Formula & Space group & Case & Functional & Remark & Result \\
\hline
CoSi3P3 & P21 & free carriers (electrons) & r2SCAN + spin-orbit coupling & - & highest power factor normalised by the relaxation time at 300 K 29 ×10¹⁰ W/(m K² s); highest power factor normalised by the relaxation time at 600 K 49 ×10¹⁰ W/(m K² s); highest power factor normalised by the relaxation time at 900 K 58 ×10¹⁰ W/(m K² s) \\
rock-salt TiC & Fm-3m & -0.5% axial strain in the [110] direction & GGA-PBEsol & - & calculated band gap 0.00 eV \\
ZnHfS2O & Cc & - & HSE & - & bulk modulus B 115 GPa \\
Co4N & Pm-3m & Co and N on each other's sites, charge: 0 & r²SCAN & ends as another defect, in which an exchanged atom lies far from the site that it was given & energy cost of swapping two nearby atoms 5.21 eV \\
Y2GaSbO7 & Imma & wavelength: 248, thickness: 2000, diameter: 50, bias: 3, gap: HSE06, bands: semilocal & AMSET (on r2SCAN's bands) & - & photodiode electron mobility μn 62.0 cm²/Vs; hole drift mobility in the photodiode 7.8 cm²/Vs \\
TlAgO2 & R-3m & - & r²SCAN & - & calculated band gap with SOC 0.00 eV \\
PuMgS2 & P-3m1 & - & r²SCAN & - & nearest-neighbour bond length d(Mg–S) 2.61 Å; nearest-neighbour bond length d(Pu–S) 2.78 Å \\
AgKF6 & R-3m & at a pressure of 1.5 GPa & r²SCAN & - & volume per atom 14.0 Å3/atom \\
V2OF5 & C2 & -3.6% (001) biaxial strain, out-of-plane dimension fixed & r²SCAN & doubtful: the cells may be in different spin or electronic states, so their differences needn't come from the stated change & minimum first-shell distance around F 1.918 Å; longest F bond length in the first coordination shell 1.958 Å \\
V4AlMg2LiO8 & C222 & - & r2SCAN+U & - & volume per atom 9.5 Å3/atom \\
AuRu2Sc3 & P4/mmm & - & DFT-LDA & - & calculated band gap 0.00 eV \\
Sn3Pd4ScSr2 & P-4m2 & - & r²SCAN & - & Vzz at the Sr nucleus 1.94 ×10²¹ V/m²; EFG asymmetry parameter η at the Sr site 0.36; size of the Sr NMR quadrupolar coupling CQ 14.3 MHz; highest Sr NQR frequency 2.35 MHz; Vzz at the Sc nucleus 3.39 ×10²¹ V/m²; EFG asymmetry parameter η at the Sc site 0.00 \\
LaSbO3 & Pnma & - & HSE & - & formation enthalpy -2.15 eV/atom \\
CuPd(110)/zinc blende-structured BN(110) interface & - & - & r2SCAN+rVV10 & - & interfacial spacing d 2.01 Å \\
Ba5Ta2O11 & C2/c & free carriers (electrons) & r2SCAN + spin-orbit coupling & - & Seebeck coefficient at 900 K and a carrier concentration of 1e+18 cm⁻³ -714 μV K⁻¹; Seebeck coefficient at 900 K and a carrier concentration of 1e+19 cm⁻³ -516 μV K⁻¹; Seebeck coefficient at 900 K and a carrier concentration of 1e+20 cm⁻³ -318 μV K⁻¹; Seebeck coefficient at 900 K and a carrier concentration of 1e+21 cm⁻³ -131 μV K⁻¹ \\
α-Y2Si2O7 & - & - & r²SCAN & - & εs 12.9 \\
rhombohedral Bi2Te3 & R-3m & free carriers (electrons) & r2SCAN + spin-orbit coupling & The undoped crystal's own electrons and holes change the coefficient by 10 μV/K or more up to 10¹⁹ per cm³ at 300 K, up to 10¹⁹ at 600 K and up to 10²⁰ at 900 K, and the second set's often at heavier doping and lower temperature too. Those values, of which some even have their sign reversed, hang on the gap, and on giving electrons and holes the same relaxation time. r2SCAN usually makes a gap too narrow. HSE06 gives these bands a gap of 0.09 eV & Seebeck coefficient at 900 K and a carrier concentration of 1e+20 cm⁻³ -97 μV K⁻¹ \\
SnAuHf4N2 & P-6m2 & - & SevenNet-l3i5 (machine-learned potential) & - & Hill shear modulus 52.22 GPa; Young's modulus (Voigt–Reuss–Hill average) 141.3 GPa; elastic modulus C11 215.5 GPa; elastic modulus C12 118.6 GPa; elastic modulus C13 131.9 GPa; elastic modulus C33 251.3 GPa \\
CsBeAsO4 & Pna21 & - & r²SCAN & signs depend on the cell's orientation & piezoelectric matrix element d15 (strain-charge form) -8.2 pC/N; piezoelectric matrix element d24 (strain-charge form) -3.7 pC/N; piezoelectric matrix element d31 (strain-charge form) -4.5 pC/N; piezoelectric matrix element d32 (strain-charge form) -0.4 pC/N; piezoelectric matrix element d33 (strain-charge form) 3.9 pC/N \\
Zn3AuNi2 & P4/mmm & lattice fixed to that of Ni2AuCu3 & HISS & - & lowest ω_opt(Γ) (< 0 if imaginary) 92.88 cm⁻¹ \\
SrTa2O6 & Pnma & at 300 K & r²SCAN & - & median phonon group velocity (heat-carrying modes, minimum-κ direction) 2.1 km/s; median τph (heat carriers, lowest-κ direction) 12 ps \\
Sr2Mg3Pd2 & C2/m & - & r²SCAN & - & λe-ph 0.27; percentage of the electron-phonon coupling constant λ from the three lowest branches 31 %; Tc 0.00 K; superconducting critical temperature Tc (anisotropic calculation) 0.00 K; electronic heat capacity coefficient renormalised by electron-phonon coupling 11 mJ/(K² mol of formula units); D(EF) including both spins 0.53 per eV per atom \\
(1 0 1) CaB2O4 surface & Pbcn & top layer a half layer of O, then BO, O, BO, 2 Ca, BO, O, BO and 2 O, from the bulk band edges & r²SCAN & - & CBM depth below vacuum 1.35 eV \\
AlCo4Sc & F-43m & - & GGA-PBEsol & - & density of states within about 0.4 eV of the Fermi energy 1.215 states/eV per atom; spin polarization P close to the Fermi level -41.35 %; max. atomic spin moment ms 0.885 μ_B \\
BiRhTh & F-43m & - & r2SCAN+rVV10 & - & bulk/shear modulus ratio 2.53; longitudinal wave velocity 3.89 km/s; shear wave velocity 1.98 km/s; mean sound velocity vm 2.22 km/s; ΘD 224 K; minimum phonon thermal conductivity 0.50 W m-1 K-1 \\
(1 0 0) Cu3Y3Sb4 surface & I-43d & top layer a half layer of Y2Cu2, then 2 Sb, from the bulk band edges & HSE & - & CBM depth below vacuum 3.47 eV \\
CsNaLiP & R3m & - & r2SCAN+rVV10 shifted to the HSE06 gap & - & calculated absorption threshold measured from the band-gap energy 0.08 eV; photon energy at which the direct absorption coefficient reaches 10 μm⁻¹ 2.15 eV; direct absorption coefficient at 589 nm 7.9 per μm; η_max of an ideal 0.5 μm thick solar cell (direct transitions only) 21.6 % \\
NaSrCmWO6 & F-43m & - & HSE & - & calculated band gap 4.12 eV \\
ZrO2 & Pca21 & point defect C_Zr & DD-RSH-CAM & - & no-phonon line energy for electron trapping by the defect in charge state +1 4.74 eV; relaxation energy for electron capture in charge state +1 1.47 eV; mean phonon energy ħω for electron capture at q = +1 57 meV; lower-bound estimate of the Huang–Rhys parameter S for electron trapping in charge state +1 25.6; classical CC-diagram barrier to nonradiative electron trapping by a defect of charge +1 1.83 eV; free-to-bound emission peak (radiative electron capture, initial q = +1) 3.28 eV \\
Hg2TiSe2S2 & Fmm2 & - & GGA-PBEsol & - & bulk modulus B 26 GPa \\
Mo2Ti2S5Se3 & P3m1 & - & optB88-vdW & doubtful: it includes the strain energy of another functional's geometry & formation enthalpy -1.06 eV/atom \\
Pt6CuAl5 & Immm & - & r²SCAN & - & DOS at the Fermi level (SOC included) 0.27 per eV per atom; cohesive energy per atom with spin-orbit coupling (SOC) 5.30 eV/atom \\